Computed values

pyrochlore Ir₂O₇Tl₂ was studied in r²SCAN, with independent particles, where its imaginary refractive index k of the film at 365 nm equals 1.17 and its film refractive index at 365 nm equals 2.17.